## Si2CGe (Fmm2)
LDA results
unit cell volume (Z = 4): 258.8 Å³